RhSi [P21/c]; r2SCAN + SOC (remark: The undoped crystal's own electrons and holes change the coefficient by 10 μV/K or more up to 10²⁰ per cm³ at 300 K, up to 10²¹ at 600 K and up to 10²¹ at 900 K, and the second set's often at heavier doping and lower temperature too. Those values, of which some even have their sign reversed, hang on the overlap, and on giving electrons and holes the same relaxation time. HSE06 gives these bands no gap); Seebeck coefficient S of the undoped material in its most conductive direction at 300 K -8 μV/K; Seebeck coefficient S of the undoped material in its most conductive direction at 600 K -21 μV/K; Seebeck coefficient S of the undoped material in its most conductive direction at 900 K -32 μV/K; intrinsic thermopower along the second most conductive direction at 300 K -19 μV/K; intrinsic thermopower along the second most conductive direction at 600 K -34 μV/K; intrinsic thermopower along the second most conductive direction at 900 K 15 μV/K
chalcopyrite ZnGeP2 [I-42d]; r2SCAN + SOC; intrinsic a-axis thermopower at 900 K 57 μV/K; undoped c-axis Seebeck coefficient at 900 K -52 μV/K
chalcopyrite CuAlTe2; r2SCAN + SOC; intrinsic a-axis thermopower at 900 K -233 μV/K; undoped c-axis Seebeck coefficient at 900 K -174 μV/K
InBi [P4/nmm]; r2SCAN + SOC (remark: The undoped crystal's own electrons and holes change the coefficient by 10 μV/K or more up to 10²⁰ per cm³ at 300 K, up to 10²¹ at 600 K and up to 10²¹ at 900 K, and the second set's often at heavier doping and lower temperature too. Those values hang on the overlap, and on giving electrons and holes the same relaxation time. r2SCAN can close a real gap. HSE06 gives these bands no gap); intrinsic a-axis thermopower at 300 K 34 μV/K; intrinsic a-axis thermopower at 600 K 39 μV/K; intrinsic a-axis thermopower at 900 K 35 μV/K; undoped c-axis Seebeck coefficient at 300 K 34 μV/K; undoped c-axis Seebeck coefficient at 600 K 45 μV/K; undoped c-axis Seebeck coefficient at 900 K 46 μV/K
Sr2Ca3P4 [P21/c]; HSE06 + SOC; intrinsic thermopower at 900 K -226 μV/K
tetragonal Ru2Si3 [P-4c2]; r2SCAN + SOC (remark: The undoped crystal's own electrons and holes change the coefficient by 10 μV/K or more up to 10¹⁸ per cm³ at 600 K and up to 10¹⁹ at 900 K, and the second set's often at heavier doping and lower temperature too. Those values hang on the gap, and on giving electrons and holes the same relaxation time. HSE06 gives these bands a gap of 0.87 eV); intrinsic thermopower at 300 K 487 μV/K; intrinsic thermopower at 600 K 232 μV/K; intrinsic thermopower at 900 K 126 μV/K
GaGeTe [R-3m]; HSE06 + SOC; intrinsic a-axis thermopower at 600 K -472 μV/K; intrinsic a-axis thermopower at 900 K -372 μV/K; undoped c-axis Seebeck coefficient at 600 K 277 μV/K; undoped c-axis Seebeck coefficient at 900 K 178 μV/K
LaZnSn [P63/mmc]; r2SCAN + SOC (remark: The undoped crystal's own electrons and holes change the coefficient by 10 μV/K or more up to 10²⁰ per cm³ at 300 K, up to 10²¹ at 600 K and up to 10²¹ at 900 K, and the second set's often at heavier doping and lower temperature too. Those values, of which some even have their sign reversed, hang on the overlap, and on giving electrons and holes the same relaxation time. r2SCAN can close a real gap. HSE06 gives these bands no gap); intrinsic thermopower at 300 K -23 μV/K; intrinsic thermopower at 600 K -38 μV/K; intrinsic thermopower at 900 K -43 μV/K